Q: What does DFT (PBEsol) give for dhcp Al?
A: The unit cell volume (4 atoms) is 64.95 Å³ and the volume per atom is 16.24 Å³.

Q: What does DFT (PBEsol) give for SiZn (#11)?
A: The unit cell volume (Z = 2) is 69.61 Å³.

Task: estimate the r2SCAN+rVV10 result for In2S3 (R-3c).
Answer: unit cell volume (hexagonal axes, 30 atoms) 661.8 Å³

Task: estimate the PET-OMAD-S (machine-learned potential) result for C2GaSiZr4 (#187).
Answer: unit cell volume 129.3 Å³ and number of formula units Z 1

Q: What does DFT (PBEsol) give for Cd3Mg3S4Se2 (#156)?
A: The unit cell volume is 297.8 Å³ and the number of atoms in the cell is 12.

Task: estimate the hybrid DFT (HSE06) result for HLiO3Y2 (#71).
Answer: unit cell volume (14 atoms) 143.6 Å³

Q: What does BEEF-vdW give for CY2 electride?
A: The unit cell volume (hexagonal axes) is 206.2 Å³, the number of atoms in the cell is 9 and the volume per atom is 22.91 Å³.

Q: What does MACE-MPA-0+D3(BJ) (machine-learned potential) give for BiGaO3 (#12)?
A: The unit cell volume is 272.3 Å³, the number of atoms in the cell is 20 and the volume per atom is 13.61 Å³.

Task: estimate the DFT (PBEsol) result for IrMo4Rh3 (#139).
Answer: unit cell volume (16 atoms) 229.2 Å³ and volume per atom 14.33 Å³

Q: What does PET-OMat-S (machine-learned potential) give for KLiNaSb (#160)?
A: The unit cell volume (hexagonal axes) is 401.7 Å³, the number of atoms in the cell is 12 and the volume per atom is 33.48 Å³.

Task: estimate the hybrid DFT (HSE06) result for Ge2Pb5Si4Sn (#8).
Answer: unit cell volume (24 atoms) 709.0 Å³

Q: What does PET-OMat-S (machine-learned potential) give for Ba2CuPt (#160)?
A: The unit cell volume (hexagonal axes, Z = 3) is 450.7 Å³.

Task: estimate the r2SCANh result for AsGeSb3SiZn2 (#1).
Answer: unit cell volume 209.8 Å³ and number of formula units Z 1

Q: What does N12 give for CdSe2Zn (#123)?
A: The unit cell volume is 82.84 Å³, the number of formula units Z is 1 and the volume per atom is 20.71 Å³.

Task: estimate the DFT (r2SCAN) result for AlAu6Y (#12).
Answer: unit cell volume 292.8 Å³ and number of atoms in the cell 16

Task: estimate the PET-OMat-S+D3(BJ) (machine-learned potential) result for GaInS2 (#156).
Answer: unit cell volume 284.6 Å³ and number of formula units Z 3

Task: estimate the DFT-LDA result for CuLa2Pd (#38).
Answer: unit cell volume (8 atoms) 188.3 Å³

Q: What does DFT (r2SCAN) give for Mn3O6Tl (#63)?
A: The unit cell volume (40 atoms) is 577.2 Å³.

Q: What does DFT (r2SCAN) give for In3N2Sr2 (#71)?
A: The unit cell volume is 298.1 Å³ and the number of atoms in the cell is 14.

Task: estimate the DFT (PBEsol) result for AlInGa2As3Sb (Amm2).
Answer: unit cell volume (16 atoms) 408.7 Å³

Q: What does DFT (r2SCAN) give for NbFeGe (P-62m)?
A: The unit cell volume (Z = 3) is 131.8 Å³.

Task: estimate the SevenNet-l3i5 (machine-learned potential) result for Mo3W5 (#123).
Answer: unit cell volume 128.6 Å³ and number of atoms in the cell 8

Q: What does DFT (PBE) give for AlGaO3 (#221)?
A: The unit cell volume is 49.70 Å³, the number of formula units Z is 1 and the volume per atom is 9.939 Å³.

Q: What does DFT (r2SCAN) give for Al3CuDy (#107)?
A: The unit cell volume (10 atoms) is 179.5 Å³.